Formula, Symmetry, System, Method, Result
Pt5AlP, P4/mmm, "(100)-oriented surface, top layer Pt2Al, then Pt3P and, on the other side, top layer Pt3P, then Pt2Al", r2SCAN, average surface energy 1.86 J/m2; average isotropic surface stress (positive = tensile) 2.2 N/m
K2HgCl4·H2O, Pbam, "(001)-oriented surface, top layer K2Cl2, then 2 H and, on the other side, top layer 2 H, then 2 Cl", r2SCAN, average surface energy 0.19 J/m2; average isotropic surface stress (positive = tensile) 0.1 N/m
Ca8Sb5Te, I-4, "(101)-oriented surface, top layer Sb, then Ca and Te and, on the other side, top layer Ca, then Sb and 2 Ca", r²SCAN+rVV10, average surface energy 0.88 J/m2; average isotropic surface stress (positive = tensile) -0.3 N/m
Ba2YbSbO6, Fm-3m, "(100) surface, ending in YbSbO4 over O and, on the other side, ending in O over 2 Ba", r2SCAN, average surface energy 1.17 J/m2; average isotropic surface stress (positive = tensile) 1.7 N/m
Nb4RhIr3, Pmmm, "(010)-oriented surface, top layer Nb2Ir2, then Nb2RhIr and, on the other side, top layer Nb2RhIr, then Nb2Ir2", r2SCAN, average surface energy 2.83 J/m2; average isotropic surface stress (positive = tensile) 4.0 N/m
NiFe5O8, R-3m, "(10-11)-oriented surface, top layer Fe, then Fe and 4 O and, on the other side, top layer Fe, then 4 O", r2SCAN, average surface energy 1.62 J/m2; average isotropic surface stress (positive = tensile) -1.7 N/m
Y2Ni2In, P4/mbm, "(110) surface, ending in Y over 2 In and, on the other side, ending in Ni over Y2Ni2", r2SCAN, average surface energy 1.37 J/m2; average isotropic surface stress (positive = tensile) 0.8 N/m
Ti2VIn, P4/mmm, "(100)-oriented surface, top layer VIn, then 2 Ti and, on the other side, top layer 2 Ti, then VIn", r2SCAN, average surface energy 1.82 J/m2; average isotropic surface stress (positive = tensile) 1.4 N/m
CeCo2Si2, I4/mmm, "(001) surface, ending in Ce over Si and, on the other side, ending in Si over 2 Co", r2SCAN, average surface energy 1.61 J/m2; average isotropic surface stress (positive = tensile) 0.7 N/m
full-Heusler Co2MnGa, -, "(100)-oriented surface, top layer MnGa, then 2 Co and, on the other side, top layer 2 Co, then MnGa", r2SCAN, average surface energy 2.16 J/m2; average isotropic surface stress (positive = tensile) 2.0 N/m
SrCu9Sn4, I4/mcm, "(001)-oriented surface, top layer Sr, then 2 Cu and, on the other side, top layer 2 Cu, then 2 Sn", r2SCAN, average surface energy 0.92 J/m2; average isotropic surface stress (positive = tensile) 0.4 N/m
PrIrIn5, P4/mmm, "(001)-oriented surface, top layer PrIn, then 2 In and, on the other side, top layer 2 In, then Ir", r2SCAN, average surface energy 0.92 J/m2; average isotropic surface stress (positive = tensile) 1.2 N/m
SrPdCuAl, R3m, "(10-11)-oriented surface, top layer Al, then Pd and, on the other side, top layer Cu, then Sr", r2SCAN, average surface energy 1.14 J/m2; average isotropic surface stress (positive = tensile) 0.5 N/m
Nb2PtGa3, P63/mmc, "(0001) surface, ending in 3 Ga over Nb and, on the other side, ending in Nb over Pt", r2SCAN, average surface energy 2.13 J/m2; average isotropic surface stress (positive = tensile) 3.3 N/m
indium monosulfide, R3m, "(0001)-oriented surface, top layer S, then In", r²SCAN+rVV10, average surface energy 0.13 J/m2; cleavage energy 16.4 meV/Å²; average isotropic surface stress (positive = tensile) 0.1 N/m
Mn3Co4Ga, I4/mmm, "(110)-oriented surface, top layer 4 Co, then Mn3Ga and, on the other side, top layer Mn3Ga, then 4 Co", r2SCAN, average surface energy 2.08 J/m2; average isotropic surface stress (positive = tensile) 1.3 N/m